Simulation summary

CsHI (space group Immm)
functional: r2SCAN shifted to the HSE06 gap + SOC
na(589 nm): 1.70
refractive index along the b axis at 589 nm: 1.72
refractive index along the c axis at 589 nm: 1.68

C₁₀H₁₃NaO₉ (space group P1̄)
functional: r2SCAN+rVV10 shifted to the HSE06 gap
real part of the refractive index at 589 nm with the electric field 50° off the a axis: 1.49
real part of the refractive index at 589 nm with the electric field 36° off the b axis: 1.64
n (λ = 589 nm, E at 31° to c): 1.70

Ba₂PbSi₂O₆(SO₄) (space group Pnma)
functional: r2SCAN shifted to the HSE06 gap
na(589 nm): 1.76
refractive index along the b axis at 589 nm: 1.76
refractive index along the c axis at 589 nm: 1.74

ordered Mg₀.₇₅Zn₀.₂₅O (space group Cm)
functional: r2SCAN shifted to the HSE06 gap
n (λ = 589 nm, E at 3° to c): 1.72
refractive index along the b axis at 589 nm: 1.72
refractive index n for 589 nm light polarised nearly normal to the b–c plane: 1.73

Lu₂Te₃ (lutetium sesquitelluride) (space group Fddd)
functional: r2SCAN+rVV10 shifted to the HSE06 gap
na(589 nm): 3.57
refractive index along the b axis at 589 nm: 3.50
refractive index along the c axis at 589 nm: 3.52

Cs₂Pb(SeO₃)₂ (space group R3̄m)
functional: r2SCAN shifted to the HSE06 gap
refractive index at 589 nm (E ⊥ c): 1.93
refractive index along the c axis at 589 nm: 1.80

K3Cu3Ta2Se8 (space group C2/c)
functional: r2SCAN+rVV10 shifted to the HSE06 gap
refractive index approximately perpendicular to (001) at a wavelength of 589 nm: 2.45
real part of the refractive index at 589 nm with the electric field 7° off the a axis: 2.59
refractive index along the b axis at 589 nm: 2.65

Li₂NpSe₃ (space group Cmmm)
functional: r2SCAN shifted to the HSE06 gap
na(589 nm): 2.88
refractive index along the b axis at 589 nm: 2.56
refractive index along the c axis at 589 nm: 2.84

V₂SbO₆ (space group P4₂nm)
functional: r2SCAN+U shifted to the HSE06 gap
refractive index at 589 nm (E ⊥ c): 2.25
refractive index along the c axis at 589 nm: 2.65

Li₂TaN₂F (space group Pmmn)
functional: r2SCAN shifted to the HSE06 gap
na(589 nm): 2.77
refractive index along the b axis at 589 nm: 2.70
refractive index along the c axis at 589 nm: 2.29

CrMn₂Si₆ (space group C222)
functional: r2SCAN shifted to the HSE06 gap
na(589 nm): 4.64
refractive index along the b axis at 589 nm: 3.93
refractive index along the c axis at 589 nm: 4.46

ordered TlSn₀.₅Ge₀.₅Cl₃ (space group Cm)
functional: r2SCAN+rVV10 shifted to the HSE06 gap
refractive index n for 589 nm light polarised nearly normal to the b–c plane: 2.11
refractive index along the b axis at 589 nm: 2.13
n (λ = 589 nm, E at 8° to c): 2.17

orthorhombic caesium lead bromide
functional: r2SCAN+rVV10 shifted to the HSE06 gap
na(589 nm): 2.18
refractive index along the b axis at 589 nm: 2.21
refractive index along the c axis at 589 nm: 2.15

SrAlF₅ (strontium pentafluoroaluminate) (space group P2₁/c)
functional: r2SCAN shifted to the HSE06 gap
refractive index along the b axis at 589 nm: 1.42
RI (589 nm, ⊥ bc plane): 1.43
refractive index along the c axis at 589 nm: 1.44

Mn₂Fe₃Ti(PO₄)₆ (space group P1)
functional: r2SCAN+U shifted to the HSE06 gap
n (λ = 589 nm, E at 58° to c): 1.81
real part of the refractive index at 589 nm with the electric field 14° off the a axis: 2.24
n (λ = 589 nm, E at 35° to c): 2.27

SrMn₃(BO₃)₄ (space group C2)
functional: r2SCAN+U shifted to the HSE06 gap
n (λ = 589 nm, E at 44° to c): 0.88
refractive index along the b axis at 589 nm: 1.70
real part of the refractive index at 589 nm with the electric field 22° off the a axis: 2.13

Tb2Se3 (space group Pnma)
functional: r2SCAN shifted to the HSE06 gap
na(589 nm): 3.26
refractive index along the b axis at 589 nm: 3.19
refractive index along the c axis at 589 nm: 3.35

BaLaCuTeSeS (space group Pnma)
functional: r2SCAN+rVV10 shifted to the HSE06 gap
na(589 nm): 3.14
refractive index along the b axis at 589 nm: 3.08
refractive index along the c axis at 589 nm: 3.20

Fr₄PoS (space group P4/mmm)
functional: r2SCAN shifted to the HSE06 gap + SOC
refractive index at 589 nm (E ⊥ c): 2.28
refractive index along the c axis at 589 nm: 2.39

C₁₆H₁₄CoN₈ (space group P2₁/c)
functional: r2SCAN+rVV10 shifted to the HSE06 gap
real part of the refractive index at 589 nm with the electric field 15° off the a axis: 1.67
refractive index along the b axis at 589 nm: 1.68
n (λ = 589 nm, E at 26° to c): 1.76

SrMgCr(PO₄)₂ (space group P1̄)
functional: r2SCAN+U shifted to the HSE06 gap
refractive index at 589 nm nearly normal to the ac plane: 1.68
n (λ = 589 nm, E at 32° to c): 1.69
real part of the refractive index at 589 nm with the electric field 44° off the a axis: 1.70

RbScGeS4 (space group P21/m)
functional: r2SCAN+rVV10 shifted to the HSE06 gap
n (λ = 589 nm, E at 30° to c): 2.29
refractive index along the b axis at 589 nm: 2.35
real part of the refractive index at 589 nm with the electric field 11° off the a axis: 2.46

ordered Cs₂RbSb₀.₅As₀.₅ (space group P6̄m2)
functional: r2SCAN+rVV10 shifted to the HSE06 gap
refractive index at 589 nm (E ⊥ c): 2.10
refractive index along the c axis at 589 nm: 3.32

RbKAgBi (space group Amm2)
functional: r2SCAN+rVV10 shifted to the HSE06 gap
na(589 nm): 4.34
refractive index along the b axis at 589 nm: 3.45
refractive index along the c axis at 589 nm: 4.95